Task: estimate the DFT (r2SCAN) result for Sc2Zr3Fe2 in C2/m.
Answer: AFM–PM transition temperature T$_N$ 358 K, mean-field transition temperature T$_{MF}$ 494 K, Curie–Weiss temperature 81 K, magnon bandwidth W 231 meV, spin-wave velocity along the fastest direction 56 km/s and min. magnon speed 31 km/s

Q: What does r2SCAN+U give for Ruddlesden–Popper K$_2$NiF$_4$?
A: The AFM–PM transition temperature T$_N$ is 78 K, the mean-field transition temperature T$_{MF}$ is 193 K, the Curie–Weiss temperature is -199 K, the magnon bandwidth W is 50 meV and the spin-wave velocity along the fastest direction is 21 km/s.
In the lab, K2NiF4 (I4/mmm) shows a Néel temperature of 97.1 K (neutron diffraction).

Task: estimate the DFT (r2SCAN) result for TaNbFe in Ima2.
Answer: AFM–PM transition temperature T$_N$ 603 K, mean-field transition temperature T$_{MF}$ 813 K, magnon bandwidth W 478 meV and spin-wave velocity along the fastest direction 83 km/s

Q: What does DFT (r2SCAN) give for the V-Cu-Sn compound VCuSn$_4$ in P4/mcc, tetragonal (remark: The state that began with all its spins parallel has lost its moments, and lies 46 meV per spin above this order in r2SCAN, which is far less than parallel spins do in the model. So its spins don't follow the model, and none of these values can be relied on)?
A: The AFM–PM transition temperature T$_N$ is 872 K, the mean-field transition temperature T$_{MF}$ is 1270 K, the Curie–Weiss temperature is -987 K, the magnon bandwidth W is 423 meV and the spin-wave velocity along the fastest direction is 170 km/s.

Q: What does r2SCAN+U give for Rb$_2$TlCo$_2$F$_7$ (rubidium thallium cobalt fluoride) in Imm2, orthorhombic?
A: The AFM–PM transition temperature T$_N$ is 70 K, the mean-field transition temperature T$_{MF}$ is 132 K, the Curie–Weiss temperature is -140 K, the magnon bandwidth W is 23 meV and the spin-wave velocity along the fastest direction is 9.4 km/s.

Task: estimate the r2SCAN+U result for MnSi(BO$_3$)$_2$ in R$\bar{3}$, rhombohedral.
Answer: AFM–PM transition temperature T$_N$ 0.66 K, mean-field transition temperature T$_{MF}$ 1.5 K, Curie–Weiss temperature -4.3 K, magnon bandwidth W 0.28 meV, spin-wave velocity along the fastest direction 0.16 km/s and min. magnon speed 0.03 km/s

Q: What does r2SCAN+U give for layered perovskite Rb$_2$NiF$_4$?
A: The AFM–PM transition temperature T$_N$ is 69 K, the mean-field transition temperature T$_{MF}$ is 169 K, the Curie–Weiss temperature is -174 K, the magnon bandwidth W is 43 meV and the spin-wave velocity along the fastest direction is 19 km/s.
Measurements on it find a Néel temperature of 91 K.

Q: What does DFT (r2SCAN) give for Tl$_2$HgPdF$_6$ (thallium mercury palladium fluoride) in Fm$\bar{3}$m, cubic?
A: The AFM–PM transition temperature T$_N$ is 70 K, the mean-field transition temperature T$_{MF}$ is 161 K, the Curie–Weiss temperature is -407 K, the magnon bandwidth W is 77 meV, the spin-wave velocity along the fastest direction is 51 km/s and the min. magnon speed is 15 km/s.

Q: What does DFT (r2SCAN) give for TlSr2YCu2O7 in P4/mmm?
A: The AFM–PM transition temperature T$_N$ is 236 K, the mean-field transition temperature T$_{MF}$ is 387 K, the Curie–Weiss temperature is -328 K, the magnon bandwidth W is 476 meV, the spin-wave velocity along the fastest direction is 150 km/s and the min. magnon speed is 18 km/s.